Simulation summary

Task: estimate the r2SCAN result for Sr4La (No. 166).
Answer: cell volume V (hexagonal axes) 776.1 Å³ and number of atoms in the cell 15

Q: What does PET-OMAD-S (machine-learned potential) give for MoReO6 (No. 11) (remark: doubtful)?
A: The conventional cell volume is 214.3 Å³, the number of atoms in the cell is 16 and the volume per atom is 13.39 Å³.

Q: What does vdW-DF3-opt2 give for B11 AgZr?
A: The volume of the conventional unit cell is 78.96 Å³, the number of formula units Z is 2 and the volume per atom is 19.74 Å³.

Task: estimate the HSE06 result for Bi2In4SeS (No. 22).
Answer: conventional cell volume 868.7 Å³ and number of formula units Z 4

Q: What does PET-OMat-S (machine-learned potential) give for orthorhombic SnTi3?
A: The cell volume V is 288.7 Å³ and the number of atoms in the cell is 16.

Q: What does r2SCAN give for Cu8V (No. 139) (remark: not the ground state)?
A: The volume of the conventional unit cell (Z = 2) is 214.5 Å³.

Task: estimate the r2SCAN result for Al5Cu2 (No. 139).
Answer: unit-cell volume (14 atoms) 202.6 Å³

Task: estimate the r2SCAN+rVV10 result for YLaAs2 (No. 123).
Answer: unit cell volume 108.2 Å³ and number of formula units Z 1

Task: estimate the optB88-vdW result for TiPtSe4 (C2/m).
Answer: unit cell volume (Z = 4) 538.3 Å³ and volume per atom 22.43 Å³

Q: What does r2SCAN give for BeVO2(AsO4) (P1)?
A: The unit cell volume (Z = 1) is 117.9 Å³.

Q: What does r2SCAN+D4 give for anatase (titania)?
A: The unit-cell volume is 135.8 Å³ and the number of formula units Z is 4.

Q: What does LDA give for rubidium aluminate (RbAlO2) (No. 122)?
A: The unit cell volume (16 atoms) is 236.2 Å³.

Q: What does PBE give for Cd3SnSe2Te2 (No. 12)?
A: The unit cell volume is 438.0 Å³ and the number of formula units Z is 2.

Task: estimate the PBEsol result for Cu2ZnSnS4 (I-4).
Answer: unit-cell volume 311.0 Å³ and number of atoms in the cell 16

Q: What does PBEsol give for Cs2Pb2Cl3I3 (Pmmm)?
A: The unit-cell volume is 420.3 Å³ and the number of formula units Z is 1.

Q: What does PET-OMAD-S (machine-learned potential) give for SnSi5C3Ge3 (No. 156)?
A: The volume of the unit cell (12 atoms) is 194.3 Å³.